Simulation summary

TaNiS5 (Cmcm) by r2SCAN+rVV10 → unit cell volume 518.0 Å³, number of atoms in the cell 28, volume per atom 18.50 Å³
HfSeH2 (Pmn21) by DFT-PBEsol → conventional cell volume 92.63 Å³, number of formula units Z 2
half-Heusler ScPtSb (F-43m) by DFT-PBEsol → cell volume V (Z = 4) 251.6 Å³, volume per atom 20.97 Å³
TaSbO5 (Pmmm) by DFT-PBEsol → unit cell volume (Z = 2) 192.2 Å³